Compound & Space group & System & Theory & Remark & Result \\
\hline
melt-quenched amorphous Te$_{21.6}$O$_{69.2}$W$_{7.7}$Zr$_{1.5}$ & - & - & r2SCAN+rVV10 & a learned potential made the glass & average O Born effective charge Z* -2.26 e; average Te Born effective charge Z* 4.58 e; average W Born effective charge Z* 6.20 e; average Zr Born effective charge Z* 5.68 e \\
Zr$_{2}$NbFe$_{2}$ & Immm & - & r²SCAN & - & calculated bandgap 0.00 eV \\
Co$_{2}$Pt$_{3}$Cu & P4/mmm & - & GGA-PBEsol & - & resistivity ρ$_{a}$ at T = 300 K 4.5 μΩ-cm; c-axis resistivity at 300 K 5.9 μΩ-cm \\
Pd$_{10}$ZnAg & C2/m & - & r2SCAN+SOC & doubtful: it includes the strain energy of another functional's geometry & formation energy per atom -0.13 eV/atom \\
Na2InH5 & P4/mmm & - & GGA-PBEsol & - & electron effective mass m* 0.37 mₑ \\
Sr2Rh2Ru & Immm & - & PET-OMat-S (machine-learned potential) & without LO-TO splitting & highest Γ-point phonon frequency 190 1/cm \\
ZrIn$_{5}$ & Cm & - & r²SCAN & - & interband part of Im ε(ω) at a photon energy of 0.5 eV 99; interband part of Im ε(ω) at a photon energy of 0.75 eV 66; interband part of Im ε(ω) at a photon energy of 1 eV 59; interband part of Im ε(ω) at a photon energy of 1.25 eV 52; interband part of Im ε(ω) at a photon energy of 1.5 eV 49; interband part of Im ε(ω) at a photon energy of 2 eV 37 \\
Rb$_{6}$ZnO$_{4}$ & P6$_{3}$mc & - & r²SCAN & - & average atomic basin volume of rubidium from Bader analysis 24.7 Å³; average atomic basin volume of zinc from Bader analysis 11.2 Å³; average atomic basin volume of oxygen from Bader analysis 18.2 Å³ \\
calcium metavanadate (CaV$_{2}$O$_{6}$) & C2/m & - & HSE & - & calculated lowest direct bandgap 4.24 eV; calculated band-gap energy (incl. SOC) 4.12 eV \\
Pm-3m YZn(100) on P21/m ZrTe3(001), fit 2 & - & - & r2SCAN+rVV10 & - & work per unit area to separate the interface into two free surfaces 2.08 J/m^2; shortest interfacial contact distance 3.00 angstrom; work function of YZn minus that of ZrTe$_{3}$ -1.80 eV \\
Cs$_{2}$PdSe$_{2}$ & Immm & - & r2SCAN+rVV10 & - & convex hull distance ΔE$_{hull}$ 0.0 meV per atom; energy of cohesion 3.36 eV/atom; density 5.56 g/cm³ \\
SrLaAgSe2S & Cmcm & Zr on La's site, in the growth that favours it most & r2SCAN+rVV10 with HSE06 band edges & further charges may be stable & formation energy for E$_{F}$ in the middle of the band gap 1.09 eV \\
CuS$_{3}$Br & Pmna & - & r²SCAN & - & convex hull distance ΔE$_{hull}$ 42 meV per atom; energy of cohesion 2.98 eV/atom; density 3.51 g/cm³ \\
FeScTaO5 & Pbca & - & r2SCAN+U & - & calculated lowest direct bandgap 2.69 eV \\
BiGaRh$_{2}$S$_{6}$ & P2$_{1}$/m & - & r²SCAN & - & second-order elastic constant C$_{46}$ -4.2 GPa \\
Li3EuMnN3 & R-3 & - & r²SCAN & - & energy separation between the spin-up and spin-down valence band maxima 0.93 eV; width of the fully spin-polarized energy window above the CBM 0.10 eV \\
Hf3TiO8 & P-1 & electrons & HSE06+SOC & The electrons are so heavy that they may hop rather than move in bands, which the calculation assumes & Seebeck coefficient at 300 K and a carrier concentration of 1e+18 cm⁻³ -765 uV/K; Seebeck coefficient at 300 K and a carrier concentration of 1e+19 cm⁻³ -566 uV/K; Seebeck coefficient at 300 K and a carrier concentration of 1e+20 cm⁻³ -368 uV/K; Seebeck coefficient at 300 K and a carrier concentration of 1e+21 cm⁻³ -169 uV/K \\
KInSnCl$_{4}$ & I4mm & - & r2SCAN+rVV10 & - & electron effective mass m* 0.47 mₑ \\
sulvanite copper niobium sulfide & P$\bar{4}$3m & - & optB86b-vdW & - & formation energy per atom -0.62 eV/atom \\
amorphous Zr53Al36Ta11 oxide & - & - & r2SCAN+rVV10 & a learned potential made the glass & average Al Born effective charge Z* 3.02 e; average O Born effective charge Z* -2.34 e; average Ta Born effective charge Z* 5.70 e; average Zr Born effective charge Z* 5.03 e \\
La$_{6}$Zn$_{4}$AlGa & I4/mmm & - & SevenNet-l3i5 (machine-learned potential) & - & formation energy per atom -0.37 eV/atom \\
SrRhGa & P4/nmm & - & r²SCAN & - & Bader partial charge averaged over Sr sites 1.30 e; Bader partial charge averaged over Rh sites -0.88 e; Bader partial charge averaged over Ga sites -0.41 e \\
SrSnSe$_{2}$ & Cm & - & HSE06+SOC & - & S (undoped, highest-σ direction, 300 K) -123 uV/K; S (undoped, highest-σ direction, 600 K) -78 uV/K; S (undoped, highest-σ direction, 900 K) -59 uV/K; thermopower S at 300 K (undoped, direction of second-highest electrical conductivity) 168 uV/K; thermopower S at 600 K (undoped, direction of second-highest electrical conductivity) -12 uV/K; thermopower S at 900 K (undoped, direction of second-highest electrical conductivity) -42 uV/K \\
WRu$_{3}$ & Pmmn & - & r²SCAN & - & frequency of the highest phonon mode 253 1/cm; mean vibrational frequency 172 1/cm; Debye temperature from the mean phonon frequency 329 K; largest phonon band gap 0 1/cm; phonon zero-point energy E$_{ZP}$ 31.9 meV per atom; constant-volume specific heat capacity at 298 K 0.193 J g⁻¹ K⁻¹ \\
MgIn$_{2}$VO$_{6}$ & P1 & - & r2SCAN+U & - & Pugh's ductility index (B/G) 2.10; v$_{l}$ 6.61 km/s; transverse sound velocity 3.57 km/s; average sound velocity 3.98 km/s; Debye temperature θ$_{D}$ 529 K; minimum lattice thermal conductivity 1.5 W/mK \\
LiLa$_{4}$AlO$_{8}$ & Cmmm & (110)-oriented surface & r²SCAN & - & surface energy σ 1.01 J/m^2 \\
Sc$_{2}$NiRu$_{5}$B$_{2}$ & P4/mbm & - & r²SCAN & - & Sc 3d projected DOS at the Fermi level (states/eV per Sc atom) 0.29; Ni 3d projected DOS at the Fermi level (states/eV per Ni atom) 0.97; Ru 4d projected DOS at the Fermi level (states/eV per Ru atom) 1.11; B 2p projected DOS at the Fermi level (states/eV per B atom) 0.20 \\
FeRhF$_{6}$ & R$\bar{3}$ & - & r2SCAN+U & - & μ_Fe 4.06 Bohr magnetons; μ_Rh 0.08 Bohr magnetons; μ_F 0.08 Bohr magnetons \\
Li$_{2}$Pt(IO$_{3}$)$_{6}$ & P3 & Li interstitial, in equilibrium with the host's decomposition products & r2SCAN with HSE06 band edges & further charges may be stable & formation energy for E$_{F}$ in the middle of the band gap 0.61 eV \\
Fr$_{2}$Al$_{2}$As$_{2}$O$_{7}$ & Imm2 & - & r²SCAN & - & effective electron mass in the a direction 0.51 mₑ; b-axis electron effective mass 1.3 mₑ; m$_{e}$*[001] 1.4 mₑ \\
tetragonal Ba$_{2}$TiSi$_{2}$O$_{8}$(110)/tetragonal CuGaS$_{2}$(101) interface & - & - & r2SCAN+rVV10 & - & work per unit area to separate the interface into two free surfaces 1.05 J/m^2; shortest interfacial contact distance 1.84 angstrom; interface dipole barrier -0.701 eV \\
Hf4SnSi & P4/mcc & - & r²SCAN & - & bulk modulus 133 GPa \\